Computed values

formula; space group; method; mh* along the lightest direction [mₑ]; maximum eigenvalue of the hole effective-mass tensor [mₑ]; splitting between the top two valence bands at the VBM [eV]; minimum energy separation to the next conduction band for states near the CBM [eV]; smallest energy separation to the next band among states near the valence band maximum [eV]
monoclinic CdSnSiO5; #15; a calculation of effective masses (r2SCAN on HSE06's structure, without spin-orbit coupling); 2.92; 7.20; 0.25; 3.13; 0.01